## Mg2ZnSeS2 [No. 36], 600 K
r²SCAN results
median mean free path of heat-carrying phonons: 56 nm
median group velocity of heat-carrying phonons: 2.5 km/s
thermal-conductivity-weighted median phonon lifetime: 22 ps

## BaAg2SnSe4 [I222], electrons
HSE06+SOC results
max. power factor/τ (Seebeck magnitude ≥ 100 μV/K, T = 300 K): 2.2 ×10¹⁰ W/(m K² s)
max. power factor/τ (Seebeck magnitude ≥ 100 μV/K, T = 600 K): 7.8 ×10¹⁰ W/(m K² s)